First-principles data

formula  space group  system  method  remark  electron band mass [m₀]
As2 Ba2 Cd1 F2 Zn1  P-4m2  -  r2SCAN  -  0.25
gallium(II) sulfide (GaS)  R-3m  +2.4% strain along [11-20], no Poisson relaxation  LDA  doubtful  0.35
Zr2CN4  P-3m1  -  LDA  -  0.82
O16 Tb1 V4 Y3  C222  -  r2SCAN  -  1.20
Ag1 Cl5 Cs2  I4mm  -  r2SCAN+rVV10  -  6.70
Br4 Li1 Sc1  P2/m  -  TASK  doubtful  1.64
SrBiCuS2Se  Cmcm  -  AK13  doubtful  0.39
Ag2CrO4  Fd-3m  -  r2SCAN  -  2.20